Computed values

r2SCAN+rVV10 gives Cl3P [No. 62] a formation energy of -0.87 eV/atom.
DFT-r2SCAN gives Ru2NiPt8Au [Pmm2] (2 + 2 superlattice) (remark: doubtful) a formation energy of 0.06 eV/atom.
DFT-r2SCAN gives Ta3TiMn8W4 [Pm-3m] (remark: doubtful: a missing or small moment may come from starting with too little spin, or none) a formation energy of 0.04 eV/atom.
DFT-r2SCAN gives MgRh4TiZn2 [No. 123] a formation energy of -0.69 eV/atom.
DFT-r2SCAN predicts that GaInLa2O6 [No. 14] has a formation energy of -2.87 eV/atom.
RPA@r2SCAN gives V2W [No. 164] a formation energy of -0.05 eV/atom.
DFT-r2SCAN predicts that betaII-Li2O4SiZn has a formation energy of -2.50 eV/atom.
PET-OMat-S (machine-learned potential) predicts that NiSi2Ti [No. 129] has a formation energy of -0.60 eV/atom.
DFT-r2SCAN gives Ba4GaSn3 [No. 25] a formation energy of -0.75 eV/atom.
DFT-r2SCAN predicts that CoPY [No. 187] has a formation energy of -1.07 eV/atom.
PET-OMAD-S (machine-learned potential) predicts that TiZr3 [No. 25] has a formation energy of 0.04 eV/atom.
r2SCAN+rVV10 predicts that Ir2MoO7 [No. 14] has a formation energy of -1.40 eV/atom.